Calculated properties

We ran DFT (r2SCAN) on MgCd3Zn2O6 (Cm) and found that its cell volume is 334.5 Å³ and its number of formula units Z is 2.
We ran hybrid DFT (HSE06) on tetragonal Zr2FeIr2CoAl2 (P-4m2, No. 115) and found that its cell volume (8 atoms) is 119.5 Å³.
When KHgP (P63/mmc) is calculated with DFT (r2SCAN), the cell volume is 166.0 Å³ and the number of formula units Z is 2.
We ran r²SCAN+U on rhombohedral Fr2NiMnF6 (R3m, No. 160) and found that its cell volume (hexagonal axes) is 1036 Å³ and its number of atoms in the cell is 60.
When MnRhBe2 (Fm-3m) is calculated with DFT (r2SCAN), the cell volume (16 atoms) is 168.8 Å³ and the volume per atom is 10.55 Å³.
We ran r²SCAN+rVV10 on tetragonal ordered K0.5Na0.5H (I-4m2, No. 119) and found that its cell volume (8 atoms) is 143.0 Å³ and its volume per atom is 17.88 Å³.
When hexagonal ordered Si0.5Ge0.5 (P-6m2, No. 187) is calculated with PET-MAD-S 1.6 (machine-learned potential), the cell volume (4 atoms) is 85.54 Å³.
When monoclinic Ca4Cl5F3 (Pm, No. 6) is calculated with DFT (r2SCAN), the cell volume (Z = 1) is 235.4 Å³.
When triclinic SrZnCo(PO4)2 (P-1, No. 2) is calculated with r²SCAN+U, the cell volume is 309.1 Å³, the number of atoms in the cell is 26 and the volume per atom is 11.89 Å³.
We ran HSEsol on triclinic CaCd3Zn8Te12 (P1, No. 1) and found that its cell volume is 730.8 Å³ and its number of atoms in the cell is 24.
When triclinic C14H10FN3O (P-1, No. 2) is calculated with r²SCAN+rVV10, the cell volume is 553.3 Å³ and the number of atoms in the cell is 58.
When VCoSi (F-43m) is calculated with DFT-PBE, the cell volume (12 atoms) is 159.1 Å³.